DFT results

According to r²SCAN+D4, Hg2SbBr (Pmma) has a volume of the conventional unit cell (16 atoms) of 559.0 Å³.

According to PET-MAD-S 1.6 (machine-learned potential), LaZrCu (Cmcm) has a volume of the conventional unit cell (Z = 4) of 278.7 Å³ and a volume per atom of 23.22 Å³.

According to DFT-r2SCAN, Co3Ni2Rh2 (C2/m) has a volume of the conventional unit cell (Z = 2) of 165.2 Å³.

According to MACE-MPA-0 (machine-learned potential), Nb3ZrO8 (I-42m) has a volume of the conventional unit cell of 272.2 Å³ and a number of atoms in the cell of 24.

At the r²SCAN+rVV10 level, Rb3NbTeS3 (P1) shows a volume of the conventional unit cell of 1094 Å³ and a number of formula units Z of 4.

According to r²SCAN+U+rVV10, Li2Ni5O6 (P-3m1) has a volume of the conventional unit cell of 228.0 Å³, a number of formula units Z of 2 and a volume per atom of 8.770 Å³.

At the r²SCAN+rVV10 level, KTlCO3 (C2/m) shows a volume of the conventional unit cell (Z = 4) of 418.6 Å³ and a volume per atom of 17.44 Å³.

According to DFT-r2SCAN, Ta8Zr3Nb (C2/m) has a volume of the conventional unit cell (Z = 2) of 462.1 Å³ and a volume per atom of 19.26 Å³.